formula  space group  case  method  remark  result
amorphous silicon zirconium oxynitride (Zr/(Si+Zr) = 0.12, N/(N+O) = 0.72)  -  -  r²SCAN  a learned potential made the glass  low-frequency dielectric constant 9.080
trigonal InGaSeTe  No. 156  -  TASK  -  conduction-band effective mass 0.19 m_0
trigonal AgNi2S3  No. 164  -  r²SCAN  -  fraction of incident sunlight absorbed by an opaque specimen 52 %; daylight transmittance of a 10 nm film 25 %; width of the photon-energy range with hyperbolic dispersion 0.00 eV; avg. Im ε_inter for λ from 800 to 2500 nm 19
monoclinic K2NpSe3  No. 12  -  r2SCAN+rVV10  -  ΔE to next VB (same spin) 0.00 eV
ZnTe(110)/Si(110) interface, fit 2  -  -  r2SCAN+rVV10  -  interfacial work of separation 1.32 J m⁻²; minimum atom–atom distance between film and substrate 2.32 Å; interfacial dipole energy -0.649 eV
monoclinic lead cobalt tungstate (Pb2CoWO6)  No. 12  -  r2SCAN+U  -  V_zz at the Pb nucleus -5.78 ×10²¹ V/m²; (V_xx − V_yy)/V_zz at the Pb site 0.31; V_zz at the Co nucleus 9.81 ×10²¹ V/m²; (V_xx − V_yy)/V_zz at the Co site 0.04; unsigned quadrupole coupling constant (QCC) of Co 99.6 MHz; max. NQR freq. (Co) 21.3 MHz
La2Pd4AgSb3  P-4m2  -  r²SCAN  -  real part of the relative permittivity at 633 nm 4.2; ε″(633 nm) 12
cubic holmium monosulfide (HoS)  No. 225  -  r²SCAN  -  Fermi-surface variation of the superconducting energy gap Δ calculated with r2SCAN 59 %; ξ_clean (r²SCAN) 222 nm; r2SCAN London penetration depth λ_L in the clean limit 36 nm; r2SCAN-calculated λ × mean-squared phonon energy 196 meV²; logarithmically averaged phonon energy ħω_log 11.7 meV
SiO2(100) [P41212]/Cu2CdGeTe4(110) interface  -  -  r2SCAN+rVV10  -  minimum atom–atom distance between film and substrate 1.84 Å
Ti4ZrN4  I4/m  -4.5% biaxial strain in the (001) plane  MACE-MPA-0 (machine-learned potential)  -  lowest Γ-point phonon frequency excluding acoustic modes (imaginary reported as negative) 171.2 cm⁻¹
monoclinic Mg2Pd3As  No. 12  -  GGA-PBEsol  -  electronic density of states near the Fermi level (within about 0.4 eV) 0.365 states/eV per atom; maximum zone-centre vibrational frequency of the computational cell 297.5 cm⁻¹
monoclinic In3AsP2  No. 9  S_P, 4a (0.38, 0.42, 0.13), allowed μ_i giving the lowest defect ΔH_f  r2SCAN+rVV10 with HSE06 band edges  -  E_f(q = +1, E_F = E_VBM) -0.66 eV; E_f(q = 0, E_F = E_VBM) 0.40 eV